DFT results

According to PET-OMAD-S (machine-learned potential), BaMg2Bi2 (P-3m1) has a Voigt–Reuss–Hill shear modulus of 19.88 GPa, a polycrystalline Young's modulus (Hill) of 49.40 GPa, a C11 of 58.56 GPa, a C12 of 17.90 GPa, a C13 of 20.10 GPa and a C33 of 54.23 GPa.
At the GGA-PBEsol level, BaCdO2 (P4/mmm) shows a Voigt–Reuss–Hill shear modulus of 39.59 GPa, a polycrystalline Young's modulus (Hill) of 104.0 GPa, a max. Γ phonon freq. (computed cell) of 383.4 cm⁻¹, a polycrystalline Poisson's ratio ν (Hill average) of 0.314, a polycrystalline longitudinal sound velocity of 4.617 km s⁻¹ and a polycrystalline transverse sound velocity of 2.405 km s⁻¹.
At the GGA-PBEsol level, elpasolite dicesium sodium yttrium hexachloride shows a Voigt–Reuss–Hill shear modulus of 11.41 GPa, a polycrystalline Young's modulus (Hill) of 28.94 GPa, a C11 of 42.85 GPa, a C12 of 9.81 GPa and a C44 of 8.87 GPa.
According to GGA-PBEsol, lithium carbodiimide (I4/mmm) has a Voigt–Reuss–Hill shear modulus of 15.77 GPa, a polycrystalline Young's modulus (Hill) of 42.94 GPa, a C11 of 63.27 GPa, a C12 of 31.26 GPa and a C13 of 43.68 GPa.